[r2SCAN] U3CrSb5 (space group P63/mcm): net magnetic moment = 1.22 μB/atom
[r2SCAN] BaV2O6 (space group C222): depth of the self-trapped electron's level = 1.60 eV, electron self-trapping energy = 0.63 eV
[r2SCAN] Pr2O2Se (space group P-3m1): static dielectric constant = 13.7
[r2SCAN] pyrite-type RuS2 (space group Pa-3): strongest infrared line = 372 cm-1, strongest infrared line's intensity = 904 km/mol, total infrared intensity = 1064 km/mol, highest polar longitudinal frequency = 405 cm-1
[HSE06] Tl2HfTe3 (space group P21/m): calculated band gap = 0.34 eV
[PBEsol] ordered Mg0.2Zn0.8Se (space group I-4m2), -4.5% (001) biaxial strain: calculated band gap = 1.40 eV
[r2SCAN] BaRh2Sn2 (space group I4/mmm): unscreened plasma energy of free electrons = 3.46 eV, least unscreened plasma energy over polarisations = 3.01 eV, lowest plasmon = 11.52 eV, sunlight absorbed by an opaque piece = 47 %, daylight through a 10 nm film = 28 %, width of hyperbolic range = 0.00 eV
[r2SCAN] alpha-dicobalt silicide: colour CIELAB (L*) = 79, colour CIELAB (a*) = 0.00, colour CIELAB (b*) = 5, colour CIELAB (C*) = 5
[r2SCAN+rVV10] CsMgPuTe3 (space group Cmcm): electron mass (along c) = 2.3 m_e, electron mass (along a) = 5.8 m_e
[r2SCAN] TlZnPO4 (space group P21) (remark: signs depend on the cell's orientation): electrons' part of the Pockels coefficient (r22) = -0.98 pm/V, electrons' part of the Pockels coefficient (r43) = 0.46 pm/V, electrons' part of the Pockels coefficient (r32) = 0.46 pm/V, electrons' part of the Pockels coefficient (r41) = -0.10 pm/V, electrons' part of the Pockels coefficient (r12) = 0.27 pm/V, electrons' part of the Pockels coefficient (r52) = -0.10 pm/V
[r2SCAN] Mg4PbP2As2 (space group P4/mmm), neutral lead interstitial, 36-atom simulation cell: largest shift of a host atom = 0.271 Å
[r2SCAN+rVV10] botallackite (copper oxychloride): mean phonon frequency (Cu) = 197 cm-1, mean phonon frequency (O) = 468 cm-1, mean phonon frequency (H) = 1658 cm-1, mean phonon frequency (Cl) = 133 cm-1
[mBEEF] Pd3In (space group Pmmn), (100) surface, 4.6 Å film (remark: doubtful): work function = 4.81 eV
[r2SCAN] Sc3NiRu2In3 (space group P-62m): electrons per atom (filled shells, Sc 3d) = 1.8, band centre from the Fermi level (filled shells, Sc 3d) = -1.81 eV, electrons per atom (filled shells, Ni 3d) = 8.9, band centre from the Fermi level (filled shells, Ni 3d) = -1.73 eV, electrons per atom (filled shells, Ru 4d) = 7.6, band centre from the Fermi level (filled shells, Ru 4d) = -1.74 eV
[HSE06] alpha-Al2O3 (space group R-3c), Hf on Al's site next to La on Al's site (remark: Hf_Al–La_Al(+3) may not be converged): net spin moment (charge +3) = 2 μB
[DD-r2SCANH] MgSiO3 (space group Pbcn): excess of the least direct gap over the band gap by DD-r2SCANH = 0.00 eV